formula, symmetry, functional, result
Sc₄As₃, "I-43d, no. 220", r2SCAN meta-GGA, N_3d(EF) of Sc in states/(eV·Sc atom) 0.98; N_4s(EF) of As in states/(eV·As atom) 0.005; N_4p(EF) of As in states/(eV·As atom) 0.060
Sc6InAs2Te3, C2/m, r2SCAN meta-GGA, N_3d(EF) of Sc in states/(eV·Sc atom) 0.63; N_5s(EF) of In in states/(eV·In atom) 0.004; N_5p(EF) of In in states/(eV·In atom) 0.43; N_4s(EF) of As in states/(eV·As atom) 0.003; N_4p(EF) of As in states/(eV·As atom) 0.043; N_5s(EF) of Te in states/(eV·Te atom) 0.003
Sr₄Ge₂Bi₅, "P2/m, no. 10", r²SCAN+rVV10, N_4d(EF) of Sr in states/(eV·Sr atom) 0.24; N_4s(EF) of Ge in states/(eV·Ge atom) 0.062; N_4p(EF) of Ge in states/(eV·Ge atom) 0.36; N_6s(EF) of Bi in states/(eV·Bi atom) 0.031; N_6p(EF) of Bi in states/(eV·Bi atom) 0.47
CaMg6Al, Amm2, r2SCAN meta-GGA, N_3d(EF) of Ca in states/(eV·Ca atom) 0.68; N_3p(EF) of Al in states/(eV·Al atom) 0.57